Computed values

Formula	Space group	Theory	Result
Mg3V2O8	Cmce	r2SCAN meta-GGA	conventional cell volume 571.9 Å³; number of formula units Z 4; volume per atom 11.00 Å³
discandium carbide	#166	DFT-LDA	cell volume (hexagonal axes, Z = 3) 151.2 Å³
rhombohedral barium titanate	#160	DFT (PBEsol)	cell volume V (hexagonal axes) 192.0 Å³; number of atoms in the cell 15
Zn5S2Te3	I-4m2	PBEsol+D3(BJ)	volume of the conventional unit cell 468.6 Å³; number of atoms in the cell 20
LaMg$_{2}$ScO$_{5}$	#14	r2SCAN meta-GGA	cell volume (Z = 4) 420.1 Å³; volume per atom 11.67 Å³
In3AlN4	P3m1	PET-MAD-S 1.6 (machine-learned potential)	conventional cell volume 113.8 Å³; number of formula units Z 1
ordered Mg$_{0.5}$Zn$_{0.5}$Ag$_{3}$	#123	PET-OMAD-S (machine-learned potential)	cell volume 131.1 Å³; number of atoms in the cell 8
3R-tungsten disulfide	#160	optB88-vdW	conventional cell volume (hexagonal axes) 165.8 Å³; number of formula units Z 3
TiRu$_{3}$RhAl$_{3}$	#38	OFR2	cell volume V 214.8 Å³; number of atoms in the cell 16
boron suboxide	#166	MS2	unit cell volume (hexagonal axes, 42 atoms) 304.9 Å³
hexagonal La2O3	P-3m1	DFT (PBEsol)	cell volume 80.03 Å³; number of atoms in the cell 5; volume per atom 16.01 Å³
Ga$_{2}$SbAs	#122	HSE06+D3	unit cell volume 395.0 Å³; number of formula units Z 4
Pb$_{7}$PoBr$_{12}$	#148	r2SCAN+rVV10	cell volume (hexagonal axes) 2314 Å³; number of atoms in the cell 60
ZnSc2O4	Fd-3m	MACE-MPA-0 (machine-learned potential)	unit cell volume 685.9 Å³; number of formula units Z 8
MnFePt	#107	DFT (PBE)	unit cell volume (6 atoms) 81.09 Å³
ordered Ge$_{0.25}$Si$_{0.75}$O$_{2}$	#154	r2SCAN meta-GGA	unit cell volume 461.9 Å³; number of atoms in the cell 36